First-principles data

Within r2SCAN+rVV10, monoclinic GeN₄H₁₀F₆ (P2₁/c, #14) is found to have a minimum nitrogen–hydrogen bond distance d_min of 1.02 Å and a minimum germanium–fluorine bond distance d_min of 1.79 Å. CsPbBiTe3 (P21/m) was studied in r2SCAN+rVV10, where its minimum lead–tellurium bond distance d_min equals 2.99 Å, its minimum bismuth–tellurium bond distance d_min equals 3.05 Å and its minimum cesium–tellurium bond distance d_min equals 3.75 Å.